Crystal  Symmetry  System  Theory  Remark  Result  observed
KNi(SO4)F  No. 33  -  r2SCAN+U  -  energy above the convex hull 0.0 meV per atom; ρ 3.20 g/cc  -
BaLaAuTeSe2  No. 63  -  HSE06+SOC  -  undoped conductivity σ along lattice vector a divided by scattering time τ at 900 K 0.00047 ×10¹⁸ per Ω m s; b-axis electrical conductivity per relaxation time σ/τ of the undoped material at 900 K 5.9e-05 ×10¹⁸ per Ω m s; undoped electrical conductivity over relaxation time along the c axis at 900 K 0.00020 ×10¹⁸ per Ω m s  -
PdFeOTe  No. 129  (101) face, 7.0 Å film  hybrid DFT (HSE06)  doubtful  electron work function 4.76 eV  -
Cd2GeO4  No. 12  -  EV93  -  hole eff. mass (directional harmonic avg.) 1.573 m₀  -
MnGa2TeO8  No. 65  -  hybrid DFT (HSE06)  -  calculated band-gap energy 2.97 eV  -
LaPt3Si  No. 107  -  DFT (r2SCAN)  -  interband contribution to ε_2 at 3 eV 15; interband contribution to ε_2 at 5 eV 6.9  -
PdGa5  No. 11  -  DFT (r2SCAN)  -  450 nm reflectance 68 %; 550 nm reflectance 69 %; 633 nm reflectance 62 %; 650 nm reflectance 62 %  -
VCl4  No. 2  -  r2SCAN+U+rVV10  -  J_s 0.083 T  -
BaAg4In  No. 216  -  DFT (r2SCAN)  -  unscreened Drude plasma energy 4.46 eV; position of the lowest plasmon resonance 8.98 eV; quasi-static Q_LSPR (−ε_1/ε_2) at 633 nm 0.38; total solar absorptance of an opaque surface 36 %; VLT (10 nm film) 23 %; mean interband ε″ (800–2500 nm) 35  -
TaCu8  No. 139  -  SevenNet-0 (machine-learned potential)  -  formation energy 0.08 eV atom⁻¹  -
LaZrTiIr2  No. 119  -  DFT (r2SCAN)  -  interband contribution to ε_2 at 3 eV 14; interband contribution to ε_2 at 5 eV 14  -
Ge(BF4)2  No. 5  -  DFT (r2SCAN)  -  powder SHG coefficient 0.50 pm/V; largest second-harmonic generation d coefficient for all-parallel polarisations 0.69 pm/V; Miller coefficient 0.271 pm/V  -
H-LaBO3  P21/m  -  DFT (r2SCAN)  -  energy above the convex hull 16 meV per atom; cohesive energy per atom 7.06 eV atom⁻¹; ρ 5.11 g/cc  density 5.12 g/cm³ (high-temperature monoclinic, X-ray density)
RbNaGeF6  No. 149  -  hybrid DFT (HSE06)  -  calculated band-gap energy 8.49 eV  -
MgFe3Rh4  Pmmm  -  DFT (r2SCAN)  -  mean Bader charge on magnesium atoms 1.59 e; mean Bader charge on iron atoms 0.67 e; mean Bader charge on rhodium atoms -0.90 e  -
Mo3IrB3  Cmcm  -  DFT (r2SCAN)  -  interband contribution to ε_2 at 3 eV 18; interband contribution to ε_2 at 5 eV 12  -
Mg2Zn3Ga8  C2/m  -  DFT (r2SCAN)  -  number of electrons in occupied 3d states per Zn atom 9.9; mean energy of the filled zinc 3d states measured from the Fermi level -7.91 eV; number of electrons in occupied 4s states per Ga atom 1.2; mean energy of the filled gallium 4s states measured from the Fermi level -6.55 eV; number of electrons in occupied 4p states per Ga atom 2.5; mean energy of the filled gallium 4p states measured from the Fermi level -3.66 eV  -
Mg2La3In4  C2/m  (010) surface, 7.4 Å film  SG4  doubtful: it includes the strain energy of another functional's geometry  specific surface energy 1.05 J m⁻²  -
PdPtCl6  No. 12  -  r2SCAN+rVV10 shifted to the HSE06 gap  -  calculated offset of the absorption onset above the band gap 0.42 eV; photon energy hν at the 10 per micron onset of direct absorption 2.54 eV; direct absorption coefficient at 589 nm 0.78 per μm; maximum theoretical PV efficiency for a 0.5-micrometer-thick absorber (direct absorption only) 15.6 %  -
apatite-type Ca5V3O12Cl  -  -  DFT (r2SCAN)  -  electron effective mass 13.00 m₀  -
S in place of Si at the interface of C54-TiSi2(311) on Si(111)  -  1.3×10¹⁴ per cm²  hybrid DFT (HSE06)  the contact is strongly strained; a lone dopant may differ; an idealized interface; the same calculation in r2SCAN failed its lab check  E_interface − E_bulk(C54-TiSi2) of the dopant -0.72 eV  -
Pd6Cu5Au  No. 65  -  DFT (r2SCAN)  -  interband contribution to ε_2 at 0.5 eV 33; interband contribution to ε_2 at 0.75 eV 27; interband contribution to ε_2 at 1 eV 23; interband contribution to ε_2 at 1.25 eV 23; interband contribution to ε_2 at 1.5 eV 27; interband contribution to ε_2 at 2 eV 18  -
C17H12FNO  P-1  -  r2SCAN+rVV10  -  density of states effective mass for electrons 7.9 m₀; electron effective density of states (Nc) at room temperature 5.6e+20 per cm³; energy offset of the second conduction band from the first 0.00 eV; effective mass of a hole (m*_h) 3.6 m₀; hole density-of-states effective mass 4.8 m₀; 300 K effective density of valence-band states N_V 2.6e+20 per cm³  -
Lu2IrNi3  No. 166  on the lattice of Sc2IrNi3  hybrid DFT (HSE06)  -  lowest zone-centre optic mode frequency (negative when imaginary) 95.14 cm⁻¹  -
Ta4Co5  -  slab cut parallel to the (100) plane, about 12 Å thick ({110} on the underlying cubic axes), with Rh for the outermost Co  v2-sregTM  -  electron work function 4.33 eV  -
Y4Si5Ge3  No. 5  -  optPBE-vdW  -  formation energy -0.49 eV atom⁻¹  -
Cs2NaBiCl6  Fm-3m  -  r2SCAN+rVV10  has imaginary modes  maximum imaginary frequency in the phonon spectrum (given as negative) -18 cm⁻¹; frequency of the highest phonon mode 297 cm⁻¹  -
BaInGaF6  No. 156  interstitial H atom  r2SCAN with HSE06 band edges  -  trap level E_t − E_v (-1/+1) 2.23 eV; trap depth E_c − E_t (-1/+1) 2.58 eV  -
Ba2Zn3Si  No. 69  -  DFT (r2SCAN)  -  mean Ba Bader volume 29.5 Å³; mean Zn Bader volume 25.3 Å³; mean Si Bader volume 31.5 Å³  -
CsK2MoS4  No. 42  -  r2SCAN+rVV10  -  electron effective mass 2.80 m₀  -
SrCuAs  P63/mmc  La on Sr's site  r2SCAN with HSE06 band edges  -  number of singly occupied orbitals in the +1 charge state 0.00; number of singly occupied orbitals in the 0 charge state 1  -
LiFe2I6  C2/c  -  DFT (r2SCAN)  -  calculated band-gap energy 1.39 eV  -